{"formula": "Ag4TiSe4", "sg": "I-42m, #121", "xc": "r²SCAN and r²SCAN+rVV10", "remark": "has imaginary modes", "ion-clamped dielectric constant": 7.85, "refr. index": 2.80, "double refraction": 0.056, "normal-incidence reflectivity from ε_∞": 0.225, "optical polarizability [Å³ per formula unit]": 36.3, "highest LO frequency of the IR-active modes [cm^-1]": 315}